{"formula": "Ag₃Sb₃O₆(PO₄)₂", "sg": "P2₁/c, No. 14", "xc": "r2SCAN shifted to the HSE06 gap", "long-wavelength limit of the optical refractive index n_∞": 1.87, "high-frequency dielectric constant": 3.48, "index of refraction at 589 nm": 1.90, "static electronic birefringence": 0.032, "refractive-index anisotropy at 589 nm": 0.038, "photon energy at which the direct absorption coefficient reaches 1 μm⁻¹ [eV]": 3.12}
{"formula": "TiTa2NbMo4", "sg": "R-3m", "case": "(11-20) surface, 11.3 Å film", "xc": "DFT-HSE06", "density of states within about 0.2 eV of the Fermi energy [states/eV per atom]": 0.673}
{"formula": "Sc2Ti2MoAl3", "sg": "I-4m2", "xc": "DFT-r2SCAN", "unit-cell edge length a [Å]": 4.612, "cell length c [Å]": 13.06, "density [g/cc]": 4.335, "average nearest-neighbor distance [Å]": 2.791}
{"formula": "Al5Sb3Se3", "sg": "Pmm2", "case": "+1.6% uniaxial strain along [010]", "xc": "r2SCAN+D4", "reciprocal of the direction-averaged inverse hole effective mass [m0]": 0.286}
{"formula": "hafnium palladium copper phosphide (Hf₄PdCuP₂)", "sg": "Pm, No. 6", "xc": "DFT-r2SCAN", "nearest-neighbour bond length d(Cu–P) [Å]": 2.34, "nearest-neighbour bond length d(Pd–P) [Å]": 2.46, "nearest-neighbour bond length d(Hf–P) [Å]": 2.62}
{"formula": "platinum scandium oxide (Pt₂ScO₆)", "sg": "P-31m, No. 162", "xc": "DFT-HSE06", "max abs(m) in Pt atomic spheres [μ_B]": 0.15, "max abs(m) in O atomic spheres [μ_B]": 0.10}
{"formula": "barium tin sulfide (BaSn₇S₈)", "sg": "R3, No. 146", "case": "(01-12) slab", "xc": "r2SCAN+rVV10", "remark": "perhaps lowered by a distortion", "surface energy [J m⁻²]": 0.45}
{"formula": "barium iron titanium oxide (Ba₃Fe₂TiO₉)", "sg": "P-3m1, No. 164", "xc": "r2SCAN+U", "E_above_hull [meV atom⁻¹]": 15, "density [g/cc]": 6.07}
{"formula": "titanium tantalum zirconium nitride (TiTa₃Zr₂N₆)", "sg": "R32, No. 155", "xc": "optB86b-vdW", "volume per atom [Å^3/atom]": 10.9}
{"formula": "SrCaTiO4", "sg": "I4mm", "xc": "DFT-r2SCAN", "ordinary index of refraction n_o (E ⊥ c)": 2.155, "refractive index n_c (E ∥ c)": 2.120}
{"formula": "Ag-Zn compound AgZn₄", "sg": "Immm, No. 71", "xc": "DFT-r2SCAN", "resistivity–mean free path product along the worst axis [×10⁻¹⁶ Ω m²]": 11.5}
{"formula": "HP-RbB₃O₅", "xc": "DFT-r2SCAN", "Rb-site V_zz [×10²¹ V/m²]": -8.58, "EFG asymmetry parameter η at the Rb site": 0.32, "size of the Rb NMR quadrupolar coupling C_Q [MHz]": 27.7, "highest pure quadrupole resonance frequency of rubidium [MHz]": 14.1}
{"formula": "RbZnP", "sg": "P-6m2", "xc": "r2SCAN+rVV10", "elastic stiffness C11 [GPa]": 116, "elastic stiffness C12 [GPa]": 32.8, "elastic stiffness C13 [GPa]": 10.5, "elastic stiffness C33 [GPa]": 62.8, "elastic stiffness C44 [GPa]": 17.9}
{"formula": "Mg-Ir-Bi compound Mg₆IrBi₂", "sg": "P-62m, No. 189", "xc": "DFT-r2SCAN", "unscreened plasma energy of the conduction electrons [eV]": 4.33, "lowest of the three principal unscreened plasma energies [eV]": 4.02, "position of the lowest plasmon resonance [eV]": 13.93, "fraction of incident sunlight absorbed by an opaque specimen [%]": 46, "light transmittance τ_v of a 10 nm layer [%]": 27, "bandwidth of hyperbolic dispersion [eV]": 0.00}
{"formula": "potassium holmium actinium sulfide (K₄HoAc₃S₈)", "sg": "R-3m, No. 166", "xc": "r2SCAN+rVV10", "energy separation between the two highest valence bands [eV]": 0.00}
{"formula": "Ca-Pd-Au compound Ca₃Pd₈Au", "sg": "R3m, No. 160", "xc": "DFT-r2SCAN", "bulk modulus K [GPa]": 109}
{"formula": "niobium palladium sulfide (Nb₂PdS₆)", "sg": "C2/m, No. 12", "case": "conduction electrons", "xc": "HSE06 + SOC", "peak τ-scaled power factor σS²/τ at 900 K under the constraint abs(S) ≥ 100 μV K⁻¹ [×10¹⁰ W/(m K² s)]": 33}
{"formula": "Ru-Pt compound RuPt₂", "sg": "Cmcm, No. 63", "xc": "DFT-r2SCAN", "volume per atom [Å^3/atom]": 14.7}
{"formula": "sodium lead gallium fluoride (NaPbGaF₆)", "sg": "P312, No. 149", "xc": "DFT-r2SCAN", "E_above_hull [meV atom⁻¹]": 16, "cohesive energy of the solid [eV per atom]": 4.17, "density [g/cc]": 5.16, "ΔH_f (incl. SOC) [eV per atom]": -2.794}
{"formula": "hafnium titanium nitride (HfTi₅N₄)", "sg": "C2/m, No. 12", "xc": "DFT-r2SCAN", "density of electronic states at ε_F [per eV per atom]": 0.51}
{"formula": "Sc₈C₃NSe₃", "sg": "R-3m, No. 166", "xc": "DFT-r2SCAN", "volume per atom [Å^3/atom]": 16.6}
{"formula": "manganese rhodium sulfide (Mn₄RhS₈)", "sg": "C2/m, No. 12", "xc": "DFT-HSE06", "theoretical minimum direct energy gap [eV]": 0.35}
{"formula": "Ba3BAsS7", "sg": "Pnma", "case": "(010) surface, ending in half a plane of S over half a plane of S and Ba3BAsS3, from the bulk band edges", "xc": "DFT-HSE06", "valence band maximum below the vacuum level [eV]": 6.35}
{"formula": "Pd-In-Bi compound Pd₅InBi₂", "sg": "I4/mmm, No. 139", "xc": "DFT-r2SCAN", "mean Bader basin volume V_Bader of Pd [Å^3]": 17.8, "mean Bader basin volume V_Bader of In [Å^3]": 16.2, "mean Bader basin volume V_Bader of Bi [Å^3]": 21.9}
{"formula": "Pm-3m HoRh(111) on I4/mmm SnF4(001)", "xc": "r2SCAN+rVV10", "minimum distance across the interface d_min [Å]": 2.10}
{"formula": "CaInBr3", "sg": "Cmcm", "xc": "r2SCAN+rVV10", "average self-force constant of Ca [N/m]": 82, "average self-force constant of In [N/m]": 19, "average self-force constant of Br [N/m]": 43}
{"formula": "Ba3LaS4", "sg": "P2/c", "xc": "r2SCAN+rVV10", "density of electronic states at ε_F [per eV per atom]": 0.30}
{"formula": "A15 V₃Rh", "case": "temp. 300 K", "xc": "DFT-r2SCAN", "100 × F_cubic/F_harmonic at classical thermal displacements": 10, "100 × τ_4ph⁻¹/τ_total⁻¹ for heat-carrying modes": 9, "percentage contribution of tunneling to thermal conductivity": 1}
{"formula": "K2Zn2CrSe4", "sg": "C2/m", "xc": "r2SCAN+rVV10 shifted to the HSE06 gap", "long-wavelength limit of the optical refractive index n_∞": 2.19, "high-frequency dielectric constant": 4.80, "index of refraction at 589 nm": 2.27, "static electronic birefringence": 0.084, "refractive-index anisotropy at 589 nm": 0.103, "Abbe number": 19}
{"formula": "Pu-Ga-Al compound Pu₃Ga₄Al₇", "sg": "C2/m, No. 12", "xc": "DFT-r2SCAN", "density of electronic states at ε_F [per eV per atom]": 0.54}
{"formula": "CaCu9Cd2", "sg": "P4/mbm", "xc": "DFT-r2SCAN", "volume per atom [Å^3/atom]": 14.4}
{"formula": "uranium copper silicide (UCu₂Si₂)", "sg": "I4/mmm, No. 139", "case": "(103) slab, outermost layer Cu, subsurface Si", "xc": "DFT-r2SCAN", "surface energy [J m⁻²]": 1.47}